Computed values

In8Ge7O24(CO4) in Pm by r²SCAN -> computed band gap 2.37 eV
trigonal MnCrAs2 in P-3m1, #164 by r²SCAN -> states at the Fermi level per eV per atom of its element (Cr 3d) 0.37, states at the Fermi level per eV per atom of its element (Mn 3d) 0.31, states at the Fermi level per eV per atom of its element (As 4s) 0.040, states at the Fermi level per eV per atom of its element (As 4p) 0.28
tetragonal NiCoZr4 in I422, #97 by HSE -> density of states within about 0.4 eV of the Fermi level 0.814 states/eV per atom
Zn3S2Se in I-4m2, -0.5% biaxial strain in the (100) plane by r²SCAN -> lattice constant c 16.36 Å, density 4.593 g/cm³, mean distance to the nearest neighbour 2.353 Å, shortest distance from Se to its first shell of neighbours 2.424 Å, longest distance from Se to its first shell of neighbours 2.426 Å, strain normal to the (100) plane 0.379 %
non-crystalline Se40Sb39Te21 by r2SCAN+rVV10 (remark: a learned potential made the glass) -> harmonic heat capacity (100 K) 0.189 J/(g K), harmonic heat capacity (150 K) 0.212 J/(g K), harmonic heat capacity (200 K) 0.221 J/(g K), harmonic heat capacity (250 K) 0.226 J/(g K), harmonic heat capacity (300 K) 0.229 J/(g K), harmonic heat capacity (400 K) 0.232 J/(g K)
monoclinic SnIn5Ag in C2/c, #15 by r²SCAN -> states at the Fermi level per eV per atom of its element (Ag 4d) 0.052, states at the Fermi level per eV per atom of its element (In 5s) 0.12, states at the Fermi level per eV per atom of its element (In 5p) 0.31, states at the Fermi level per eV per atom of its element (Sn 5s) 0.096, states at the Fermi level per eV per atom of its element (Sn 5p) 0.36
ScIn3GaN5 in R3m, Al substituting for In (site 1 of 3), 1 in 9 by PET-MAD-S 1.6+D3(BJ) (machine-learned potential) -> substitution energy -2.98 eV
antifluorite Li2S in Fm-3m by r²SCAN -> rms displacement along one axis at 298 K (Li) 0.120 Å, rms displacement along one axis at 298 K (S) 0.090 Å
hexagonal Sc5Ge3S in P6_3/mcm, #193 by r²SCAN -> nearest neighbours (Sc–S) 2.54 Å, nearest neighbours (Sc–Ge) 2.82 Å
Na3ScCl6 in P21/c by r2SCAN+rVV10 -> formation energy -2.30 eV per atom
rhombohedral AuK4RbAs2 in R-3m, #166 by HISS -> computed band gap 1.70 eV
tetragonal Co2Ba2O5 in I4_1/amd, #141 by r²SCAN -> formation energy -1.95 eV per atom
orthorhombic zirconium ruthenium phosphide (ZrRuP) in Pnma, #62 by r²SCAN -> resistivity times mean free path along worst axis 22.5 ×10⁻¹⁶ Ω m²
Pb(100)/RbI(100) by r2SCAN+rVV10 (remark: this method failed a lab check: work of separation) -> work of separation 0.246 J/m²
tetragonal Bi2NiFeHf2 in I-42d, #122, T/K = 300 by r²SCAN -> cubic forces at classical thermal displacements percent of harmonic 12, four phonon percent of heat carrying phonons scattering 4, tunnelling percent of conductivity 2
tetragonal Ga2MgSiN4 in I-42m, #121 by PET-OMat-S (machine-learned potential) -> volume 11.3 Å³ per atom
hexagonal Ga2Pd6As in P-62m, #189 by r²SCAN -> shear modulus 38.4 GPa, Young's modulus 107 GPa, Poisson ratio 0.39, density 10.5 g/cm³, hydrostatic bulk modulus 159 GPa, universal anisotropy index 2.7
LaGdO2I2 in P4mm by r2SCAN+rVV10 shifted to the HSE06 gap -> refractive index at 589 nm (across c) 2.21, refractive index at 589 nm (along c) 2.11
cubic ZnNiHfMg in F-43m, #216 by HSE -> volume 15.9 Å³ per atom
monoclinic InCdLiSe3 in Cm, #8 by r2SCAN+rVV10 shifted to the HSE06 gap -> computed onset above band gap 0.12 eV, onset of direct absorption at 10 per μm 3.22 eV, direct absorption at 589 nm 0.60 per μm, efficiency of an ideal solar cell 0.5 μm thick by direct absorption 19.0 %
NiGe2 in Fm-3m, (110) surface, no spin by r²SCAN -> surface energy 0.88 J/m²
CuCoPtS4 in Imma by r2SCAN with spin–orbit coupling (remark: The undoped crystal's own electrons and holes change the coefficient by 10 μV/K or more up to 10¹⁹ per cm³ at 600 K and up to 10²⁰ at 900 K, and the second set's often at heavier doping and lower temperature too. Those values, of which some even have their sign reversed, hang on the gap, and on giving electrons and holes the same relaxation time. r2SCAN usually makes a gap too narrow. HSE06 gives these bands a gap of 1.16 eV) -> undoped conductivity over relaxation time (a, 600 K) 0.025 ×10¹⁸ per Ω m s, undoped conductivity over relaxation time (a, 900 K) 0.42 ×10¹⁸ per Ω m s, undoped conductivity over relaxation time (b, 600 K) 0.026 ×10¹⁸ per Ω m s, undoped conductivity over relaxation time (b, 900 K) 0.44 ×10¹⁸ per Ω m s, undoped conductivity over relaxation time (c, 600 K) 0.022 ×10¹⁸ per Ω m s, undoped conductivity over relaxation time (c, 900 K) 0.40 ×10¹⁸ per Ω m s
monoclinic antimony sulfate (Sb2(SO4)3) in P2_1/c, #14, v_{O} defect, 4e (0.21, 0.06, 0.07), under optimal growth conditions for forming this defect by r2SCAN with HSE06 band edges (remark: further charges may be stable) -> formation energy with Fermi level in mid gap 0.78 eV
Ba3Se2S in P-3m1, electrons by r2SCAN with spin–orbit coupling -> Seebeck coefficient at 600 K (doping 1e+18 per cm³) -590 μV/K, Seebeck coefficient at 600 K (doping 1e+19 per cm³) -392 μV/K, Seebeck coefficient at 600 K (doping 1e+20 per cm³) -203 μV/K, Seebeck coefficient at 600 K (doping 1e+21 per cm³) -63 μV/K